orthorhombic HgGdFrSe3 (Cmcm) was studied in r2SCAN+rVV10, where its E above hull equals 0.0 meV/atom, its density equals 7.08 g/cc and its formation energy with SOC equals -1.438 eV/atom.

cubic Ga5Cs8H15 (Fd-3) was studied in r2SCAN, where its E above hull equals 0.0 meV/atom, its cohesive energy equals 2.26 eV/atom and its density equals 3.68 g/cc.

orthorhombic PtCsS2 (Cmcm) was studied in r2SCAN+rVV10, where its E above hull equals 151 meV/atom, its cohesive energy equals 4.02 eV/atom, its density equals 4.57 g/cc and its formation energy with SOC equals -0.758 eV/atom.

Within r2SCAN, triclinic PuNaSiS4 (P-1) (remark: One compound that might be among its lowest competing phases, Pu4Si3S12 (structure by analogy, space group R3c, with 38 atoms in its primitive cell), went uncalculated, so the energy above the hull may be too low) is found to have an E above hull of 0.0 meV/atom.

monoclinic BiLi2SbSe4 (P2/m) was studied in r2SCAN, where its E above hull equals 11 meV/atom, its cohesive energy equals 3.02 eV/atom, its density equals 5.76 g/cc and its formation energy with SOC equals -0.716 eV/atom.

Within r2SCAN+rVV10, monoclinic SbNH3F6 (C2/c) is found to have an E above hull of 39 meV/atom, a cohesive energy of 3.65 eV/atom, a density of 3.66 g/cc and a formation energy with SOC of -1.832 eV/atom.

Within r2SCAN+rVV10, rhombohedral ULa3Na3Te8 (R-3m) is found to have an E above hull of 38 meV/atom, a cohesive energy of 4.29 eV/atom, a density of 5.40 g/cc and a formation energy with SOC of -1.484 eV/atom.

monoclinic Mo3ScZnO8 (Cc) was studied in r2SCAN+U, where its E above hull equals 63 meV/atom and its density equals 5.54 g/cc.

Within r2SCAN, trigonal Ru2SrBa3O9 (P-3m1) is found to have an E above hull of 0.0 meV/atom, a cohesive energy of 5.39 eV/atom and a density of 6.35 g/cc.

orthorhombic CuTmPr2S5 (Cmc2_1) was studied in r2SCAN (remark: 4f levels left out), where its E above hull equals 4 meV/atom and its density equals 5.81 g/cc.

Within r2SCAN, Li8TcO6 (R-3) is found to have an E above hull of 0.0 meV/atom, a cohesive energy of 4.39 eV/atom and a density of 3.29 g/cc.

Within r2SCAN+rVV10, triclinic C6H20CuN4O6 (P-1) is found to have an E above hull of 100 meV/atom, a cohesive energy of 4.15 eV/atom and a density of 1.73 g/cc.

cubic Rb2LiCmI6 (Fm-3m) was studied in r2SCAN+rVV10, where its E above hull equals 51 meV/atom, its cohesive energy equals 3.17 eV/atom, its density equals 4.69 g/cc, its M_tot equals 0.00 μB per formula unit and its formation energy with SOC equals -1.533 eV/atom.

Rb2KCeCl8 (P-1) was studied in r2SCAN+rVV10, where its E above hull equals 72 meV/atom, its cohesive energy equals 3.56 eV/atom and its density equals 2.87 g/cc.

RbAgSnCl6 (P-31c) was studied in r2SCAN+rVV10, where its E above hull equals 50 meV/atom, its cohesive energy equals 3.06 eV/atom, its density equals 3.15 g/cc and its formation energy with SOC equals -1.355 eV/atom.

Within r2SCAN+rVV10, RbKTcCl6 (P-31c) is found to have an E above hull of 93 meV/atom, a cohesive energy of 3.45 eV/atom and a density of 2.58 g/cc.

monoclinic Pt2Sr2Ba3 (C2/m) was studied in r2SCAN, where its E above hull equals 58 meV/atom, its cohesive energy equals 3.59 eV/atom, its density equals 5.92 g/cc and its formation energy with SOC equals -0.548 eV/atom.

LaHTe (P-6m2) was studied in r2SCAN, where its E above hull equals 0.0 meV/atom, its cohesive energy equals 4.33 eV/atom, its density equals 6.41 g/cc and its formation energy with SOC equals -1.485 eV/atom.

Within r2SCAN, cubic ZnRhNiNb (F-43m) is found to have an E above hull of 80 meV/atom, a cohesive energy of 4.85 eV/atom and a density of 9.49 g/cc.

monoclinic PbLiKCl4 (P2_1/m) was studied in r2SCAN+rVV10, where its E above hull equals 44 meV/atom, its cohesive energy equals 3.41 eV/atom, its density equals 3.62 g/cc and its formation energy with SOC equals -1.810 eV/atom.

Within r2SCAN+rVV10, Sr4SnSe5 (I4) is found to have an E above hull of 20 meV/atom, a cohesive energy of 4.46 eV/atom, a density of 4.78 g/cc and a formation energy with SOC of -1.982 eV/atom.

Within r2SCAN, orthorhombic SnCuYS3 (Cmcm) is found to have an E above hull of 50 meV/atom, a cohesive energy of 4.54 eV/atom, a density of 4.79 g/cc and a formation energy with SOC of -1.180 eV/atom.

triclinic C17H14BrNO4 (P-1) was studied in r2SCAN+rVV10, where its E above hull equals 262 meV/atom, its cohesive energy equals 5.10 eV/atom and its density equals 1.75 g/cc.

Within r2SCAN, triclinic TcRbO3 (P-1) is found to have an E above hull of 8 meV/atom, a cohesive energy of 4.89 eV/atom and a density of 4.01 g/cc.

Within r2SCAN+rVV10, tetragonal Ra2PoF2 (I4/mmm) is found to have an E above hull of 0.0 meV/atom, a cohesive energy of 4.71 eV/atom, a density of 7.85 g/cc and a formation energy with SOC of -3.161 eV/atom.

Rb3HgPd2F9 (P-3m1) was studied in r2SCAN, where its E above hull equals 13 meV/atom, its cohesive energy equals 3.40 eV/atom, its density equals 5.53 g/cc and its formation energy with SOC equals -2.138 eV/atom.

Within r2SCAN+rVV10, monoclinic C10H15NO3 (P2_1) is found to have an E above hull of 148 meV/atom, a cohesive energy of 4.63 eV/atom and a density of 1.49 g/cc.

Within r2SCAN, ZnGeP (C2/m) is found to have an E above hull of 72 meV/atom, a cohesive energy of 3.05 eV/atom and a density of 4.80 g/cc.

KGaPaCl6 (P-31c) was studied in r2SCAN+rVV10, where its E above hull equals 70 meV/atom, its cohesive energy equals 4.03 eV/atom, its density equals 3.15 g/cc and its formation energy with SOC equals -1.956 eV/atom.

Within r2SCAN, orthorhombic BaCdSe2O6 (Pnma) is found to have an E above hull of 4 meV/atom, a cohesive energy of 4.11 eV/atom and a density of 5.16 g/cc.

Within r2SCAN+rVV10, orthorhombic PaSrLi2Cl8 (Cmmm) is found to have an E above hull of 73 meV/atom, a cohesive energy of 4.20 eV/atom, a density of 3.16 g/cc and a formation energy with SOC of -2.324 eV/atom.

Within r2SCAN+rVV10, PbYCuTe3 (Cmcm) is found to have an E above hull of 22 meV/atom, a cohesive energy of 4.04 eV/atom, a density of 7.15 g/cc and a formation energy with SOC of -0.819 eV/atom.